Computed values

formula & space group & functional & enthalpy of formation [eV atom⁻¹] \\
\hline
cubic Mo3Ti & No. 225 & PET-OMAD-S (machine-learned potential) & -0.12 \\
tetragonal CuBa2O2F2 & No. 139 & HSE06 & -2.63 \\